BaBiPtO<sub>6</sub> (space group #149) / DFT (r2SCAN) (remark: elastically unstable) / theoretical density: 7.14 g/cm^3
La<sub>4</sub>Ni<sub>2</sub>Au<sub>5</sub> (space group #10) / DFT (r2SCAN) / unscreened plasma energy of the conduction electrons: 3.30 eV / smallest principal value of unscreened ħω_p: 2.97 eV / lowest volume plasmon energy E<sub>p</sub>: 12.06 eV / plasmonic FOM (−Re ε/Im ε) at 633 nm: 0.14 / total solar absorptance of an opaque surface: 42 % / visible light transmission (VLT) through a 10 nm film: 31 %
IrMoO<sub>6</sub> (space group #14) / hybrid DFT (HSE06) / magnitude of the largest Ir magnetic moment within atomic spheres: 0.94 Bohr magnetons / magnitude of the largest O magnetic moment within atomic spheres: 0.18 Bohr magnetons
Ta<sub>7</sub>Ir (space group #200), neutral Ta vacancy (V<sub>Ta</sub>) (14-fold site), supercell of 32 atoms, under tantalum-rich conditions / DFT-PBEsol / defect formation enthalpy ΔH<sub>f</sub>: 3.44 eV
V<sub>2</sub>CH<sub>2</sub> (space group #164) / DFT (r2SCAN) / electrical resistivity at 300 K: 12.5 μΩ·cm
strontium zinc technetium oxide Sr3ZnTc2O9 (space group P-3m1) / DFT (r2SCAN) / valence-band separation E<sub>v1</sub> − E<sub>v2</sub> within the VBM spin channel: 0.01 eV
monoclinic HfO<sub>2</sub> (space group #14), Y substitutional on Hf (Y<sub>Hf</sub>) / r2SCAN with HSE06 band edges / ε(0/−1) − E<sub>v</sub>: 0.76 eV / E<sub>c</sub> − ε(0/−1): 4.93 eV
Tl<sub>2</sub>AgCaBr<sub>5</sub> (space group #36) / hybrid DFT (HSE06) / calculated electronic band gap: 3.58 eV